DFT results

According to PBEsol, Zr₂HfGeO₈ (space group Cm) has a unit cell volume of 328.6 Å³ and a number of formula units Z of 2. According to LDA, In₂GaAlP₄ (space group Amm2) has a volume of the unit cell of 355.9 Å³, a number of atoms in the cell of 16 and a volume per atom of 22.24 Å³. At the PBEsol level, InGa₂P₂As (space group P3m1) shows a unit cell volume (Z = 1) of 136.2 Å³. According to PET-OMat-S (machine-learned potential), NbCo₂Ag (space group Fm3̄m) has a conventional cell volume of 221.3 Å³, a number of atoms in the cell of 16 and a volume per atom of 13.83 Å³.